Simulation summary

We ran r2SCAN on PrBS3 in Pna21 (calculated at 300 K) and found that its lattice thermal conductivity within one 100 nm grain (a) is 0.88 W/(m K), its lattice thermal conductivity within one 100 nm grain (b) is 0.98 W/(m K) and its lattice thermal conductivity within one 100 nm grain (c) is 1.5 W/(m K).
We ran r2SCAN on Y6IrO12 in R-3 (at 600 K) and found that its lattice thermal conductivity within one 100 nm grain (a) is 2.2 W/(m K), its lattice thermal conductivity within one 100 nm grain (b) is 2.2 W/(m K) and its lattice thermal conductivity within one 100 nm grain (c) is 2.6 W/(m K).
When Cr2Ga4O9 in P-3c1 (calculated at 600 K) is calculated with r2SCAN+U, the lattice thermal conductivity within one 100 nm grain (a) is 4.6 W/(m K), the lattice thermal conductivity within one 100 nm grain (b) is 4.6 W/(m K) and the lattice thermal conductivity within one 100 nm grain (c) is 4.3 W/(m K).
When TaAgCaS4 in Cmcm (calculated at 300 K) is calculated with r2SCAN+rVV10, the lattice thermal conductivity within one 100 nm grain (a) is 0.67 W/(m K), the lattice thermal conductivity within one 100 nm grain (b) is 0.65 W/(m K) and the lattice thermal conductivity within one 100 nm grain (c) is 1.2 W/(m K).
When Mg4Bi2O9 in P-3c1 (calculated at 300 K) is calculated with r2SCAN, the lattice thermal conductivity within one 100 nm grain (a) is 4.2 W/(m K), the lattice thermal conductivity within one 100 nm grain (b) is 4.2 W/(m K) and the lattice thermal conductivity within one 100 nm grain (c) is 4.0 W/(m K).
When MgSiAsP in I212121 (calculated at 300 K) is calculated with r2SCAN, the lattice thermal conductivity within one 100 nm grain (a) is 7.3 W/(m K), the lattice thermal conductivity within one 100 nm grain (b) is 8.0 W/(m K) and the lattice thermal conductivity within one 100 nm grain (c) is 6.2 W/(m K).
We ran r2SCAN on Al10Ba3GeO20 in C2/m (calculated at 300 K) and found that its lattice thermal conductivity within one 100 nm grain (a) is 3.1 W/(m K), its lattice thermal conductivity within one 100 nm grain (b) is 2.6 W/(m K) and its lattice thermal conductivity within one 100 nm grain (c) is 3.8 W/(m K).
When GaCuSe2 in P3m1 (calculated at 300 K) is calculated with r2SCAN (remark: metallic, and in good metals electrons carry most of the heat; the lattice part leaves out scattering by electrons, so may be too high), the lattice thermal conductivity within one 100 nm grain (a) is 3.2 W/(m K), the lattice thermal conductivity within one 100 nm grain (b) is 3.2 W/(m K) and the lattice thermal conductivity within one 100 nm grain (c) is 1.9 W/(m K).